OFR2 gives TiTaSi (space group P-62m) a cell volume per atom of 15 A^3/atom.

r2SCAN+rVV10 gives TlRbS (space group P3m1) an EFG tensor eigenvalue Vzz for Rb of -2.17 ×10²¹ V/m², a Rb quadrupolar asymmetry parameter ηQ of 0.00, an absolute value of the nuclear quadrupole coupling constant of rubidium of 7.02 MHz, a maximum rubidium nuclear quadrupole resonance (NQR) frequency of 3.51 MHz, an EFG tensor eigenvalue Vzz for Tl of -13.4 ×10²¹ V/m² and a Tl quadrupolar asymmetry parameter ηQ of 0.00.

r2SCAN gives CrV6Ge (space group Amm2) a shear modulus of 60.7 GPa, an elastic modulus of 165 GPa, a transverse contraction ratio of 0.36, a density of 6.87 g/cm³, a bulk modulus of 203 GPa and an elastic anisotropy index Aᵁ of 0.28.

r2SCAN+U+rVV10 gives MnLi2I5 (space group Cm) a ΔE_hull of 100 meV per atom, a density of 4.28 g/cm³ and a formation energy E_f calculated with spin–orbit coupling (SOC) of -0.891 eV per atom.

PBEsol gives ordered Cs0.5Rb0.25K0.25F (space group P2/m) (on the lattice of Cs2RbTlF4) a lowest optical-branch frequency at the BZ center (negative for an imaginary mode) of 44.70 1/cm.

r2SCAN predicts that the 121Sb Mössbauer spectrum of LuGd2SbO7 (space group Imma) has a Sb Mössbauer isomer shift with respect to InSb of 8.22 mm/s, a Sb Mössbauer quadrupole coupling constant e²qQ of -4.53 mm/s, an EFG tensor eigenvalue Vzz for Sb of 10.3 ×10²¹ V/m² and a Sb quadrupolar asymmetry parameter ηQ of 0.39.

HSE06 gives Ni2GeSe3 (space group Imm2) a calculated VBM–CBM gap of 0.0 eV.

r2SCAN+rVV10 predicts that Zn3BaSb3 (space group P63/m) has a minimum zinc–antimony bond distance d_min of 2.64 angstrom and a minimum barium–antimony bond distance d_min of 3.54 angstrom.

r2SCAN gives Au5Mo3 (space group Cmmm) a density of 15.60 g/cm³, a mean nearest-neighbour distance of 2.703 angstrom, an a-axis lattice constant of 7.872 angstrom, a cell parameter along the b axis of 8.605 angstrom, a lattice constant c of 4.001 angstrom and a ⟨dNN⟩ (Mo site, 12-fold coordination) of 2.891 angstrom.

r2SCAN gives CoFeNbMg (space group P4/nmm) (1 + 1 superlattice) a D(E) averaged from about 0.4 eV below to about 0.4 eV above EF of 0.318 states/eV per atom, a shear modulus (VRH average) of 102.4 GPa, a VRH-averaged elastic modulus E of 258.0 GPa, a Poisson's ratio (Voigt–Reuss–Hill average) of 0.260, an isotropic aggregate VP of 6.617 km s⁻¹ and a transverse elastic wave velocity in the polycrystal of 3.767 km s⁻¹.

r2SCAN+rVV10 shifted to the HSE06 gap gives C13H11NO (space group P-1) a n(0) of 1.85, an electronic part of the relative permittivity (εel) of 3.43, a RI at 589 nm of 1.91, a zero-frequency electronic birefringence Δn(0) of 0.428, a birefringence at 589 nm of 0.501 and an Abbe's number of 18.

r2SCAN+U predicts that Cr2MnBiO8 (space group Cmmm) has a cell volume per atom of 11 A^3/atom.

r2SCAN gives Ti3Hf2MgN6 (space group C2/m) a width of the energy range where the principal components of Re ε differ in sign of 0.00 eV and a mean interband ε″ (800–2500 nm) of 31.

r2SCAN predicts that a self-trapped hole in GeSi2O6 (space group C2/c) has a self-trapping energy of 0.71 eV, a height of the level above the top of the valence band of 2.15 eV, a strain energy of the distorted lattice of 1.44 eV and a barrier height for site-to-site hopping of 0.25 eV.

r2SCAN+U+rVV10 predicts that ordered Rb0.5Li0.5CoBr4 (space group P-1) has an energy separation to the next valence band of the same spin of 0.00 eV.

r2SCAN predicts that PtNi3 (space group Pmmn) has a mean Bader basin volume V_Bader of Ni of 10.3 Å3 and a mean Bader basin volume V_Bader of Pt of 16.8 Å3.